First-principles data

crystal  space group  case  method  remark  result
tetragonal AtBa$_{2}$Br$_{3}$  P$\bar{4}$m2  -  r2SCAN+rVV10  -  m$_{h}$ (∥ ab) 0.68 mₑ; hole effective mass along c 13 mₑ
tetragonal Nb$_{4}$Ru$_{5}$Zr  P4/mmm  -  DFT-r2SCAN  -  reflectance at 450 nm 62 %; reflectance at 550 nm 54 %; reflectance at 633 nm 51 %; reflectance at 650 nm 50 %
triclinic F$_{48}$KNbPd$_{7}$Zn$_{7}$  P1  -  r2SCAN0  -  E$_{form}$ -2.12 eV atom⁻¹
beta-AsCrO$_{4}$  -  -  r2SCAN+U  -  rigidity modulus 66.7 GPa; elastic modulus (E) 166 GPa; lateral contraction ratio ν 0.25; crystallographic density D$_{x}$ 4.70 g/cc; bulk modulus 104 GPa; A^U 0.83
tetragonal CaPSb$_{2}$  P4mm  -  r2SCAN+rVV10  -  bare plasma frequency ω$_{pl}$ 4.77 eV; Fermi velocity v$_{F}$ (rms) 8.28 ×10⁵ m/s; resistivity–mean free path product (ρλ) 21.0 ×10⁻¹⁶ Ω m²; minimum plasma frequency 1.31 eV; highest plasma frequency ω$_{p}$ in any direction 5.76 eV; electrical resistivity times electron mean free path (ρ·λ) for transport along the best axis 14.7 ×10⁻¹⁶ Ω m²
tetragonal AgCo$_{2}$Zr$_{2}$  P4/mbm  -  DFT-r2SCAN  -  elastic tensor component C$_{11}$ 198 GPa; elastic tensor component C$_{12}$ 92.5 GPa; elastic tensor component C$_{13}$ 96.2 GPa; elastic tensor component C$_{33}$ 187 GPa; elastic tensor component C$_{44}$ 58.5 GPa; elastic tensor component C$_{66}$ 67.9 GPa
Ag3PTe4  Pmn21  -  HSE06 + spin-orbit coupling  -  a-axis Seebeck coefficient α$_{a}$ (undoped, T = 600 K) 96 uV/K; a-axis Seebeck coefficient α$_{a}$ (undoped, T = 900 K) 66 uV/K; undoped b-axis Seebeck coefficient at room temperature -510 uV/K; undoped b-axis Seebeck coefficient at 600 K -61 uV/K; undoped b-axis Seebeck coefficient at 900 K 66 uV/K
(110) orthorhombic La$_{3}$N$_{3}$O$_{2}$Si surface  Fmm2  -  DFT-r2SCAN  -  surface energy σ 1.34 J m-2
tetragonal ZnZr$_{2}$  I4/mmm  -  DFT-r2SCAN  -  phonon-limited resistivity at room temperature along the most conductive direction (r2SCAN) 45.86 uOhm cm; maximum-to-minimum directional resistivity ratio from the r²SCAN functional 1.59; phonon-limited resistivity at 77 K from the Ziman formula (r2SCAN) 9.69 uOhm cm; phonon-limited (1/ρ)(dρ/dT) at room temperature from r2SCAN 0.352 % per K; Drude relaxation time at room temperature (r2SCAN) 5.6 fs; ħω_p (r²SCAN) 4.07 eV
monoclinic Cu$_{8}$Ge$_{3}$  C2/m  -  r2SCAN+rVV10  -  E$_{form}$ 0.05 eV atom⁻¹
hexagonal Ca$_{6}$GaN$_{5}$  P6$_{3}$/mcm  holes in the valence band  r2SCAN + spin-orbit coupling  The undoped crystal's own electrons and holes change the coefficient by 10 μV/K or more up to 10¹⁹ per cm³ at 900 K, and the second set's often at heavier doping and lower temperature too. Those values, of which some even have their sign reversed, hang on the gap, and on giving electrons and holes the same relaxation time. r2SCAN usually makes a gap too narrow  S (900 K, doping 1e+19 cm⁻³) 591 uV/K; S (900 K, doping 1e+20 cm⁻³) 456 uV/K; S (900 K, doping 1e+21 cm⁻³) 261 uV/K
tetragonal NSc$_{5}$Se$_{4}$  I4/m  -  DFT-r2SCAN  metallic, and in good metals electrons carry most of the heat  K/G 1.67; longitudinal sound velocity v$_{L}$ 5.60 km/s; shear wave velocity 3.23 km/s; Debye sound velocity v$_{D}$ 3.59 km/s; Debye temperature 402 K; theoretical minimum κ$_{L}$ 0.95 W/(m K)
Zn2TiON2  Cmc21  -  DFT-r2SCAN  -  conduction-band density-of-states effective mass 1.5 mₑ; N$_{C}$ (300 K) 4.5e+19 cm^-3; energy difference between the first and second conduction bands 0.34 eV; effective mass of holes 1.7 mₑ; density-of-states mass m$_{d}$* for holes 3.0 mₑ; VB effective density of states at room temperature 1.3e+20 cm^-3
rhombohedral GeInTe$_{3}$  R$\bar{3}$  -  vdW-DF-cx  -  cell volume per atom 30.9 Å3/atom
rhombohedral In$_{2}$ScSe$_{4}$  R$\bar{3}$m  -  r2SCAN+rVV10  -  incompressibility 35 GPa
La3YBi3  P213  -  r2SCAN+rVV10  -  5d-projected local density of states at the Fermi level per eV per lanthanum atom 0.86; 4f-projected local density of states at the Fermi level per eV per lanthanum atom 0.069; 4d-projected local density of states at the Fermi level per eV per yttrium atom 0.73; 6s-projected local density of states at the Fermi level per eV per bismuth atom 0.007; 6p-projected local density of states at the Fermi level per eV per bismuth atom 0.063